{"formula": "ScAsS", "sg": "Pnma", "xc": "r²SCAN", "unit cell volume (Z = 4) [Å³]": 237.0}
{"formula": "HfTaB2", "sg": "Amm2", "xc": "r²SCAN", "unit cell volume (Z = 2) [Å³]": 96.00, "volume per atom [Å³]": 12.00}
{"formula": "Tl2TeI6", "sg": "Fm-3m", "xc": "PBEsol", "unit cell volume (36 atoms) [Å³]": 1425}
{"formula": "InRhSb2", "sg": "P2_1/c", "xc": "r2SCAN+rVV10", "unit cell volume (Z = 4) [Å³]": 382.2}